DFT results

HSE06 predicts that trigonal Li2ZrF6 has a unit cell volume of 100.5 Å³ and a number of formula units Z of 1.

r2SCAN gives La4AgS7 (space group C2/m, monoclinic) a unit-cell volume of 605.9 Å³ and a number of atoms in the cell of 24.

PBEsol gives wurtzite HgSe a cell volume of 116.1 Å³ and a number of formula units Z of 2.

PET-OMat-S+D3(BJ) (machine-learned potential) predicts that Cu2ZnSnSe4 (space group I-42m) has a conventional cell volume of 365.7 Å³, a number of formula units Z of 2 and a volume per atom of 22.86 Å³.

CHGNet 0.3.0+D3(BJ) (machine-learned potential) gives HfO2 (space group P42/nmc, tetragonal) a unit-cell volume (Z = 2) of 66.85 Å³ and a volume per atom of 11.14 Å³.

HSEsol gives Au8CuSn2 (space group C2/m, monoclinic) a conventional cell volume (Z = 2) of 398.4 Å³ and a volume per atom of 18.11 Å³.

r2SCAN gives CoPd4Zn (space group P4/mmm, tetragonal) (remark: doubtful: the cell isn't fully relaxed) a cell volume of 84.12 Å³, a number of formula units Z of 1 and a volume per atom of 14.02 Å³.

r2SCAN predicts that CsTi6Ru8Os8Al8As2 (space group P4/mmm, tetragonal) has a cell volume (Z = 1) of 517.8 Å³ and a volume per atom of 15.69 Å³.

r2SCAN predicts that BiPO4 (space group Cmcm) has a unit cell volume of 320.9 Å³, a number of atoms in the cell of 24 and a volume per atom of 13.37 Å³.

optB88-vdW predicts that Hf2ZrS5Se (space group Cm, monoclinic) has a unit-cell volume of 408.7 Å³ and a number of atoms in the cell of 18.

r2SCAN predicts that Ta2NbRe4 (space group C2/m, monoclinic) has a volume of the conventional unit cell (Z = 2) of 223.8 Å³.

PBEsol gives Ta4NbN5 (space group P-6m2) a unit cell volume of 106.4 Å³ and a number of formula units Z of 1.